| formula | space group | method | remark | result |
|---|---|---|---|---|
| amorphous Ga1O0.91N0.39 on 4H-SiC | - | r2SCAN with hybrid band edges | a learned potential made the glass; this method failed a lab check: barrier for electrons | conduction band discontinuity (Ga1O0.91N0.39 relative to 4H-SiC) -1.221 eV |
| Rb3TbSc2Se6 | C2/m, No. 12 | r2SCAN+rVV10 | - | CBM effective mass 0.66 mₑ |